[r2SCAN with HSE06 band edges] BaMo3O10 in P21/c, point defect H(i), defect formation energy minimized over growth conditions (remark: further charges may be stable): defect formation energy at the valence band maximum (q = +1) = -2.62 eV, defect formation energy at the valence band maximum (q = -1) = 4.92 eV